DFT results

r²SCAN predicts that monoclinic Ba2MgB2S6 [C2/m] has a single-crystal elastic constant C11 of 96.1 GPa, a single-crystal elastic constant C12 of 25.4 GPa, a single-crystal elastic constant C13 of 19.2 GPa, a single-crystal elastic constant C22 of 140 GPa, a single-crystal elastic constant C23 of 24.9 GPa and a single-crystal elastic constant C33 of 55.9 GPa.
r²SCAN predicts that orthorhombic Sr2La2O5 [Cmce] has a single-crystal elastic constant C11 of 227 GPa, a single-crystal elastic constant C12 of 59.6 GPa, a single-crystal elastic constant C13 of 63.4 GPa, a single-crystal elastic constant C22 of 181 GPa, a single-crystal elastic constant C23 of 75.8 GPa and a single-crystal elastic constant C33 of 182 GPa.
r2SCAN+rVV10 predicts that Sc5Te8 [C2/m] has a single-crystal elastic constant C46 of -4.4 GPa.
r²SCAN predicts that LaFeRuSi2 [I-4m2] has a single-crystal elastic constant C11 of 207 GPa, a single-crystal elastic constant C12 of 67.8 GPa, a single-crystal elastic constant C13 of 95.5 GPa, a single-crystal elastic constant C33 of 136 GPa, a single-crystal elastic constant C44 of 85.5 GPa and a single-crystal elastic constant C66 of 78.3 GPa.
r2SCAN+rVV10 gives double perovskite Cs2NaSmCl6 a single-crystal elastic constant C11 of 50.6 GPa, a single-crystal elastic constant C12 of 10.7 GPa and a single-crystal elastic constant C44 of 10.3 GPa.
r2SCAN+U predicts that monoclinic CsMoO(P2O7) [P21/c] has a single-crystal elastic constant C11 of 88.7 GPa, a single-crystal elastic constant C12 of 16.5 GPa, a single-crystal elastic constant C13 of 23.9 GPa, a single-crystal elastic constant C22 of 47.9 GPa, a single-crystal elastic constant C23 of 34.0 GPa and a single-crystal elastic constant C33 of 67.0 GPa.
r²SCAN gives monoclinic Rb2SrCeO4 [P2/m] a single-crystal elastic constant C44 of 28.9 GPa, a single-crystal elastic constant C55 of 23.1 GPa, a single-crystal elastic constant C66 of 48.0 GPa, a single-crystal elastic constant C15 of -0.4 GPa, a single-crystal elastic constant C25 of 4.4 GPa and a single-crystal elastic constant C35 of -1.0 GPa.
r2SCAN+U gives monoclinic MnNbO4 [P2/c] (remark: elastically unstable) a single-crystal elastic constant C11 of 260 GPa, a single-crystal elastic constant C12 of 151 GPa, a single-crystal elastic constant C13 of 150 GPa, a single-crystal elastic constant C22 of 262 GPa, a single-crystal elastic constant C23 of 125 GPa and a single-crystal elastic constant C33 of 385 GPa.
r²SCAN predicts that α-P3N5 [C2/c] has a single-crystal elastic constant C44 of 114 GPa, a single-crystal elastic constant C55 of 125 GPa, a single-crystal elastic constant C66 of 113 GPa, a single-crystal elastic constant C15 of -43.8 GPa, a single-crystal elastic constant C25 of -13.3 GPa and a single-crystal elastic constant C35 of -25.3 GPa.
r²SCAN gives monoclinic Ca2PdSnO6 [P21/c] a single-crystal elastic constant C44 of 86.8 GPa, a single-crystal elastic constant C55 of 64.8 GPa, a single-crystal elastic constant C66 of 93.7 GPa, a single-crystal elastic constant C15 of -4.7 GPa, a single-crystal elastic constant C25 of -2.0 GPa and a single-crystal elastic constant C35 of 9.6 GPa.
r2SCAN+rVV10 gives triclinic C10H11ClO2 [P-1] a single-crystal elastic constant C11 of 15.1 GPa, a single-crystal elastic constant C12 of 9.7 GPa, a single-crystal elastic constant C13 of 5.1 GPa, a single-crystal elastic constant C22 of 21.0 GPa, a single-crystal elastic constant C23 of 7.1 GPa and a single-crystal elastic constant C33 of 45.6 GPa.
r²SCAN gives triclinic KNaS2O7 [P-1] a single-crystal elastic constant C44 of 10.0 GPa, a single-crystal elastic constant C55 of 11.4 GPa, a single-crystal elastic constant C66 of 8.7 GPa, a single-crystal elastic constant C14 of -0.4 GPa, a single-crystal elastic constant C15 of -0.2 GPa and a single-crystal elastic constant C16 of -1.2 GPa.